Simulation summary

Hf2Ge (space group I4/mcm, tetragonal) by r²SCAN+rVV10 => density 12.51 g/cm3, formation energy ΔE_cp relative to the most competing phases -57 meV per atom, cohesive energy E_c 6.56 eV atom⁻¹, total DOS at the Fermi energy 0.36 per eV per atom
Ba2ScIrO6 (space group Fm-3m, cubic) by r²SCAN => density 7.47 g/cm3, formation energy ΔE_cp relative to the most competing phases -76 meV per atom, cohesive energy E_c 5.87 eV atom⁻¹, total DOS at the Fermi energy 0.28 per eV per atom
Li2LaCu3Ru2O12 (space group Pn-3, cubic) by r²SCAN+U => density 6.00 g/cm3, formation energy ΔE_cp relative to the most competing phases 16 meV per atom, total DOS at the Fermi energy 0.14 per eV per atom
melt-quenched amorphous Ge20S15Sb22Se43 by r²SCAN+rVV10 (remark: a learned potential made the glass) => density 4.587 g/cm3, E-modulus 19.717 GPa, mean coordination number ⟨r⟩ 2.670, mean bond distance 2.496 Å, formation energy relative to the pure elements -0.185 eV atom⁻¹
melt-quenched amorphous Si0.58La0.16Ti0.15B0.11O1.865 by r²SCAN+rVV10 (remark: a learned potential made the glass) => density 3.19 g/cm3
SrZn3O4 (space group P2_1, monoclinic) by r²SCAN => density 5.34 g/cm3, cohesive energy E_c 4.15 eV atom⁻¹
HgSi4C4 (space group P3m1, trigonal) by r²SCAN => density 5.61 g/cm3, cohesive energy E_c 5.63 eV atom⁻¹
La4InGa2 (space group R-3m, rhombohedral) by r²SCAN (remark: elastically unstable) => density 6.31 g/cm3